First-principles data

## zinc-blende AlAs (F$\bar{4}$3m)
HSEsol results
volume of the unit cell: 180.6 Å³
number of atoms in the cell: 8
volume per atom: 22.57 Å³

## Mg2SiO4 (P-3m1)
DFT-PBEsol results
unit cell volume: 146.4 Å³
number of formula units Z: 2

## zinc-blende GaP (F-43m)
MACE-MPA-0 (machine-learned potential) results
volume of the unit cell: 167.1 Å³
number of atoms in the cell: 8
volume per atom: 20.88 Å³

## ordered AlP$_{0.75}$Sb$_{0.25}$ (Amm2)
DFT-PBE results
unit-cell volume (16 atoms): 367.7 Å³
volume per atom: 22.98 Å³

## Pb$_5$SnSe$_6$ (Amm2)
rev-vdW-DF2 results
volume of the conventional unit cell (24 atoms): 681.2 Å³

## Zr5Au3 (P4/mmm)
MACE-MPA-0 (machine-learned potential) results
unit cell volume: 166.9 Å³
number of atoms in the cell: 8

## KIBr (C2/m)
WC results
cell volume V (12 atoms): 535.5 Å³

## hexagonal sodium niobium telluride NaNbTe2 (No. 194)
r2SCAN+rVV10 results
volume of the conventional unit cell: 200.5 Å³
number of formula units Z: 2